{"compound": "R-3m Y2C(0001) on Fm-3m Na2Te(111)", "method": "r2SCAN+rVV10 with HSE06 band edges", "remark": "this method failed a lab check: a barrier's change between two metals on one substrate", "Φ_Bn [eV]": -0.30, "Φ_Bp [eV]": 3.02}
{"compound": "Ba6PS2I3", "space_group": "C2/m, no. 12", "method": "r2SCAN+rVV10", "Ba 5d projected DOS at the Fermi level (states/eV per Ba atom)": 0.76, "P 3p projected DOS at the Fermi level (states/eV per P atom)": 0.043, "S 3p projected DOS at the Fermi level (states/eV per S atom)": 0.024, "I 5p projected DOS at the Fermi level (states/eV per I atom)": 0.032}
{"compound": "CsCeCuS3", "space_group": "Cmcm, no. 63", "method": "r2SCAN+rVV10", "EFG V_zz (Cu) [×10²¹ V/m²]": 0.49, "η of the EFG at Cu": 0.94, "size of the Cu NMR quadrupolar coupling C_Q [MHz]": 2.60, "highest-frequency Cu NQR line [MHz]": 1.48}
{"compound": "MgO", "space_group": "Fm-3m", "system": "Na on Mg's site next to Sc on Mg's site", "method": "HSE06 hybrid DFT", "remark": "at or just beyond a band edge in HSE06", "ε(0/-) − E_v [eV]": 6.66, "E_c − ε(0/-) [eV]": -0.12}
{"compound": "RbLiHfS3", "space_group": "Cmcm, no. 63", "system": "Al_Hf", "method": "r2SCAN with HSE06 band edges", "ε(+/0) − E_v [eV]": 0.50, "E_c − ε(+/0) [eV]": 2.01, "ε(0/-) − E_v [eV]": 0.70, "E_c − ε(0/-) [eV]": 1.81}
{"compound": "Ag3Zn3Ga2", "space_group": "C2/m, no. 12", "method": "r2SCAN meta-GGA", "bare Drude plasma energy [eV]": 7.76, "lowest of the three principal unscreened plasma energies [eV]": 7.41, "lowest volume plasmon energy E_p [eV]": 11.59, "Q_LSP (−ε′/ε″) at 633 nm": 1.1, "solar absorptance of an opaque sample [%]": 20, "light transmittance τ_v of a 10 nm layer [%]": 18}
{"compound": "Mg6Zn7InTe7Se7", "space_group": "R3, no. 146", "system": "(10-17) surface", "method": "r2SCAN meta-GGA", "surface energy σ [J m⁻²]": 0.48}
{"compound": "RhAu", "space_group": "I41/amd, no. 141", "method": "WC", "magnetic moment [Bohr magnetons per atom]": 0.45}